{"formula": "BaCuAs", "sg": "No. 187", "xc": "r²SCAN + spin-orbit coupling", "remark": "The undoped crystal's own electrons and holes change the coefficient by 10 μV/K or more up to 10¹⁸ per cm³ at 300 K, up to 10¹⁹ at 600 K and up to 10²⁰ at 900 K, and the second set's often at heavier doping and lower temperature too. Those values hang on the gap, and on giving electrons and holes the same relaxation time. r2SCAN usually makes a gap too narrow. HSE06 gives these bands a gap of 0.55 eV", "thermopower S (undoped, T = 300 K) [μV K⁻¹]": 172, "thermopower S (undoped, T = 600 K) [μV K⁻¹]": 106, "thermopower S (undoped, T = 900 K) [μV K⁻¹]": 85}
{"formula": "CuGa", "sg": "No. 187", "xc": "r²SCAN+rVV10", "calculated bandgap energy [eV]": 0.00}
{"formula": "Ce(SO4)2·4H2O", "sg": "No. 70", "xc": "r²SCAN+rVV10", "shear modulus G [GPa]": 18.1, "tensile modulus [GPa]": 49.1, "negative ratio of transverse to axial strain": 0.35, "D_calc [g/cc]": 3.00, "K [GPa]": 45.5, "universal anisotropy index (5G_V/GR + KV/KR − 6)": 4.6, "experiment": "Ce(SO4)2(H2O)4 (orthorhombic Pnma, second modification): density = 2.952 g/cm³ (single crystal, X-ray density, yellow form, X-ray diffraction)"}
{"formula": "non-crystalline C60H40 (2.467 g/cc)", "xc": "r²SCAN+rVV10", "remark": "a learned potential made the glass; the glass is under strong stress", "harmonic specific heat at 100 K [J g⁻¹ K⁻¹]": 0.101, "harmonic specific heat at 150 K [J g⁻¹ K⁻¹]": 0.241, "harmonic specific heat at 200 K [J g⁻¹ K⁻¹]": 0.410, "harmonic specific heat at 250 K [J g⁻¹ K⁻¹]": 0.597, "harmonic specific heat at room temperature [J g⁻¹ K⁻¹]": 0.796, "harmonic specific heat at 400 K [J g⁻¹ K⁻¹]": 1.19}